Calculations on SrAl₄O₇ (space group Pmn2₁, orthorhombic) (at 300 K) with r2SCAN yield a κL of 2.0 W/m·K, an isotopically pure lattice thermal conductivity of 2.0 W/m·K, a polycrystalline lattice thermal conductivity (100 nm grain size) of 1.9 W/m·K, a phonon thermal diffusivity of 0.94 mm²/s, an isochoric volumetric heat capacity of 2.09 MJ/(m³ K) and a heat-capacity-weighted anharmonic linewidth-to-frequency ratio in percent of 4.6.
With r2SCAN+rVV10, we obtain for BaRh₂Bi₂ (space group P2₁/m, monoclinic) a bulk modulus of 86 GPa.